DFT results

r2SCAN+U run on MgTi2O4 (#76) finished: cell volume V (Z = 4) = 313.3 Å³, volume per atom = 11.19 Å³
HSE06 hybrid DFT run on VPd2Au (#123) finished: cell volume V = 59.95 Å³, number of formula units Z = 1, volume per atom = 14.99 Å³
r2SCAN meta-GGA run on Zr5B6 (Cmmm) finished: cell volume V = 278.3 Å³, number of atoms in the cell = 22
r2SCAN meta-GGA run on Zn2Pt2GeO8 (#12) finished: cell volume V = 292.0 Å³, number of atoms in the cell = 26, volume per atom = 11.23 Å³
PET-OMAD-S (machine-learned potential) run on LiAgS (Pmn21) finished: cell volume V = 102.7 Å³, number of atoms in the cell = 6
DFT (PBEsol) run on MnCoSeTe (#156) finished: cell volume V = 67.64 Å³, number of atoms in the cell = 4, volume per atom = 16.91 Å³
DFT (PBE) run on ZrCr4P2 (P42/mnm) finished: cell volume V (14 atoms) = 181.0 Å³, volume per atom = 12.93 Å³
r2SCAN meta-GGA run on Gd4Zn3Si5 (#25) finished: cell volume V = 235.8 Å³, number of formula units Z = 1, volume per atom = 19.65 Å³
MS-B86bl run on Ti2TaSn (#123) finished: cell volume V (4 atoms) = 72.17 Å³
r2SCAN+rVV10 run on Ac4AsTe3 (#65) finished: cell volume V = 579.7 Å³, number of atoms in the cell = 16, volume per atom = 36.23 Å³
vdW-DF-C09 run on IrNi3 (#12) finished: cell volume V = 91.55 Å³, number of formula units Z = 2
MACE-MPA-0 (machine-learned potential) run on HfCrC2 (#166) finished: cell volume V (hexagonal axes) = 122.0 Å³, number of formula units Z = 3, volume per atom = 10.17 Å³
r2SCAN meta-GGA run on Ba9Pd (Immm) finished: cell volume V (40 atoms) = 2380 Å³
DFT-LDA run on LaY2InN (#123) finished: cell volume V = 112.6 Å³, number of formula units Z = 1
MACE-MPA-0 (machine-learned potential) run on Pb2HfTiO6 (#99) finished: cell volume V = 138.2 Å³, number of formula units Z = 1
optB86b-vdW run on Nb2Ti2GeSi (#99) finished: cell volume V (6 atoms) = 96.27 Å³